We ran r2SCAN meta-GGA on Co3SnSi (space group #129) and found that its E_f is -0.12 eV per atom. When the P(010)/TiO2(101) [I41/amd] interface is calculated with r2SCAN+rVV10, the interfacial work of separation is 0.33 J/m², the shortest interatomic distance across the interface is 2.99 Å and the interfacial dipole is -0.54 eV. We ran GGA-PBEsol on Ca2PbHfO6 (space group #14) and found that its computed Eg is 2.43 eV. When La2Pd4GeP3 (space group #99) is calculated with r2SCAN meta-GGA, the atomic volume is 18.1 Å^3/atom. When a small hole polaron in orthorhombic copper cadmium germanium sulfide is calculated with r2SCAN meta-GGA (remark: no self-trapped carrier was found), the polaron stabilization energy is 0.00 eV. When the (100) surface of Ni3Sb4O6F6 (space group I-43m) (ending in half a plane of O2F2 over 2 Sb) is calculated with r2SCAN+U, the computed surface band gap is 3.08 eV. We ran r2SCAN+U on Cr5O2(PO4)2 (space group #2) and found that its convex hull distance ΔE_hull is 103 meV per atom and its theoretical density is 3.85 g/cm³. We ran r2SCAN+SOC on AuNb(PO4)2 (space group C2/m) (remark: The undoped crystal's own electrons and holes change the coefficient by 10 μV/K or more up to 10¹⁹ per cm³ at 900 K, and the second set's often at heavier doping and lower temperature too. Those values hang on the gap, and on giving electrons and holes the same relaxation time. r2SCAN usually makes a gap too narrow. HSE06 gives these bands a gap of 2.25 eV; The holes are so heavy that they may hop rather than move in bands, which the calculation assumes) and found that its intrinsic σ/τ along the most conductive axis at 900 K is 0.0045 ×10¹⁸ per Ω m s, its undoped electrical conductivity over relaxation time along the second principal axis at 900 K is 0.0031 ×10¹⁸ per Ω m s and its smallest eigenvalue of the σ/τ tensor at zero doping and 900 K is 0.00021 ×10¹⁸ per Ω m s. When I41/amd TbAsO4(100) on P-3m1 SrMg2N2(0001) is calculated with r2SCAN+rVV10 with HSE06 band edges (remark: 4f levels left out), the valence band offset (film relative to the substrate) is -3.34 eV and the conduction band offset (film relative to the substrate) is -0.281 eV. We ran r2SCAN meta-GGA on NaTaO2 (space group #187) (temperature: 300) and found that its Tr(κL)/3 of the isotopically pure material at 300 K (BTE, r2SCAN functional) is 40.42 W/m·K, its proportion of heat-carrying phonon scattering due to four-phonon interactions in an r2SCAN BTE calculation at 300 K is 6.0 % and its κ-weighted median phonon MFP (r2SCAN, BTE, 300 K) is 61.5 nm. We ran rVV10 on a two-dimensional structure of Li2TeCl6 (space group #162) (layer number N = 1) and found that its CBM effective mass is 1.01 m_0. We ran r2SCAN+SOC on electron carriers in LiGeNbO5 (space group #62) and found that its 900 K Seebeck coefficient when doped to 1e+18 carriers per cubic centimeter is -825 uV/K, its 900 K Seebeck coefficient when doped to 1e+19 carriers per cubic centimeter is -626 uV/K, its 900 K Seebeck coefficient when doped to 1e+20 carriers per cubic centimeter is -428 uV/K and its 900 K Seebeck coefficient when doped to 1e+21 carriers per cubic centimeter is -234 uV/K.